Simulation summary

r2SCAN+rVV10 predicts that trigonal CaMg2As2 (0001) deposited on monoclinic MgGeO3 (110) has a work of separation per unit area of 0.81 J/m2, a minimum distance across the interface d_min of 1.97 Å and a potential step due to the interface dipole of 0.05 eV.
r2SCAN gives CdRu3W3 [#6] a total magnetic moment per atom of 0.00 μB per atom.
r2SCAN+rVV10 predicts that GaIn7As8 [#216] has a volume of 27.4 Å3/atom.
r2SCAN predicts that HfNiRhGa [F-43m] has a formation energy from the elements of -0.70 eV atom⁻¹.
r2SCAN+rVV10 with HSE06 band edges predicts that trigonal HfSe2 (0001) covered by trigonal ZrTe2 (0001) (remark: this method failed a lab check: a barrier's change between two metals on one substrate) has an electron barrier height of 0.241 eV and a hole barrier height of 0.758 eV.
r2SCAN gives RhSbSe [Pmn21] an interband contribution to ε2 at 3 eV of 21 and an interband contribution to ε2 at 5 eV of 11.
r2SCAN gives IrRhCaSi2 [#119] a R at λ = 450 nm of 38 %, a R at λ = 550 nm of 48 %, a R at λ = 633 nm of 50 % and a R at λ = 650 nm of 51 %.
r2SCAN with spin–orbit coupling gives yttrium sesquicarbide [#220] (remark: The undoped crystal's own electrons and holes change the coefficient by 10 μV/K or more up to 10²¹ per cm³ at 300 K, up to 10²¹ at 600 K and up to 10²¹ at 900 K, and the second set's often at heavier doping and lower temperature too. Those values, of which some even have their sign reversed, hang on the overlap, and on giving electrons and holes the same relaxation time. r2SCAN can close a real gap. HSE06 gives these bands no gap) a thermoelectric power of the undoped crystal at 300 K of -16 uV/K, a thermoelectric power of the undoped crystal at 600 K of -15 uV/K and a thermoelectric power of the undoped crystal at 900 K of -20 uV/K.
r2SCAN+rVV10 predicts that K4CsBr5 [#71] has a hull distance of 24 meV per atom, a cohesive energy Ec of 3.16 eV atom⁻¹ and a mass per unit volume of 3.05 g/cc.
r2SCAN+rVV10 gives Bi2Cs3I6Cl3 [#164] a formation energy from the elements of -1.32 eV atom⁻¹.
r2SCAN predicts that Rh6MgGe4 [#187] has a density of states at the Fermi level of 0.38 per eV per atom.
r2SCAN predicts that Cu7RaK3S6 [#12] has a hull distance of 0.0 meV per atom, a cohesive energy Ec of 3.74 eV atom⁻¹, a mass per unit volume of 4.41 g/cc and a ΔEf with SOC of -0.855 eV atom⁻¹.
PBEsol predicts that Ag2Mn2AsS6 [#15] has a mass per unit volume of 4.941 g/cc, a mean NN distance of 2.332 Å, a unit-cell parameter a of 13.63 Å, a cell length b of 10.18 Å, a unit cell dimension c of 5.814 Å and a β angle of the conventional unit cell of 98.91 °.
TASK predicts that SnZnNa2Se3S [#8] has an electron band mass of 0.36 m_e.
r2SCAN+rVV10 shifted to the HSE06 gap predicts that InTl4Cl5 [#79] has a threshold energy for direct absorption of 1 per micrometer of 2.83 eV, a calculated excess of the optical onset over the energy gap of 0.00 eV, a threshold energy for direct absorption of 10 per micrometer of 3.50 eV, a direct absorption coefficient at 589 nm of 0.00 per μm and an ideal solar cell efficiency for a 0.5 μm thick absorber with direct absorption only of 6.6 %.
rMS-RPBEl predicts that CrV2Nb3 [#65] has a volume of 15.3 Å3/atom.
r2SCAN+rVV10 shifted to the HSE06 gap gives CsHIF [#8] a 589 nm refractive index for polarization 41° off the c-axis of 1.68, a refractive index for 589 nm light polarised parallel to the b-axis of 1.69 and a n (λ = 589 nm, E at 41° to a) of 1.77.
LDA predicts that the v_Cs⁰ defect in CaCs4F5 [#87] (30-atom host supercell) has a density of states N(E) averaged over approximately EF ± 0.4 eV of 0.145 states/eV per atom.
r2SCAN predicts that the v_P⁰ defect in lanthanum pentaphosphate [#14] (4e site (0.49, 0.0, 0.82), under P-rich conditions) has a formation energy E_f of 10.20 eV.
r2SCAN gives PdLa3Ge3 [#44] a lanthanum 5d occupation number per atom of 2.1, an occupied La 5d band centre relative to EF of -2.00 eV, a lanthanum 4f occupation number per atom of 0.2, an occupied La 4f band centre relative to EF of -1.52 eV, a palladium 4d occupation number per atom of 9.2 and an occupied Pd 4d band centre relative to EF of -3.45 eV.
r2SCAN gives MgB [Fmmm] (remark: elastically unstable) a C11 of 301 GPa, a C12 of 28.4 GPa, a C13 of 16.2 GPa, a C22 of 281 GPa, a C23 of 6.2 GPa and a C33 of 188 GPa.
r2SCAN+U gives V5O12 [#1] a total magnetic moment per atom of 0.06 μB per atom.
r2SCAN+U gives NiFeSnO4 [Imma] a conduction-band effective mass along b of 0.31 m_e, an electron effective mass along the c axis of 0.34 m_e and an electron effective mass along [100] of 0.34 m_e.
r2SCAN predicts that Sc2Ba2O5 [#123] has a hull distance of 48 meV per atom, a cohesive energy Ec of 6.32 eV atom⁻¹ and a mass per unit volume of 5.23 g/cc.
r2SCAN+rVV10 predicts that GaCd2AgSe4 [#121] has a distance between the nearest gallium and selenium atoms of 2.41 Å, a distance between the nearest cadmium and selenium atoms of 2.64 Å and a distance between the nearest silver and selenium atoms of 2.65 Å.
r2SCAN gives MnTlIO6 [#149] a formation energy from the elements of -0.98 eV atom⁻¹.
PET-OMat-S (machine-learned potential) predicts that CaBa4Te5 [#166] has a formation energy from the elements of -1.75 eV atom⁻¹.
r2SCAN+rVV10 predicts that P6/mmm LaZn5(10-10) on Fd-3m Ge(110), fit 3 (remark: this method failed a lab check: work of separation) has a work of separation per unit area of 2.22 J/m2.
r2SCAN+rVV10 gives C4H6HgN8S2 [#14] a hydrogen 1s occupation number per atom of 0.6, a barycentre of the filled part of the H 1s band referenced to the valence band edge Ev of -5.82 eV, a sulfur 3p occupation number per atom of 4.4 and a barycentre of the filled part of the S 3p band referenced to the valence band edge Ev of -2.54 eV.
r2SCAN gives Pt3Ir6ZrHf2 [#12] (ε_biax = -0.75% in the (001) plane) a calculated energy gap of 0.00 eV.
r2SCAN predicts that HfBa4N4 [#2] has a hull distance of 17 meV per atom, a cohesive energy Ec of 4.78 eV atom⁻¹, a mass per unit volume of 6.47 g/cc and a ΔEf with SOC of -1.038 eV atom⁻¹.
r2SCAN predicts that zinc-blende gallium phosphide [#216] has a formation energy from the elements of -0.53 eV atom⁻¹. In the lab, it shows a formation enthalpy of -24 kcal/mol (298 K).